DFT results

* RbInSe in Cmcm: DFT-PBEsol unit cell volume 395.1 Å³, number of atoms in the cell 12, volume per atom 32.93 Å³
* Lu2RuNi3 in R-3m: hybrid DFT (HSE06) cell volume V (hexagonal axes) 272.6 Å³, number of atoms in the cell 18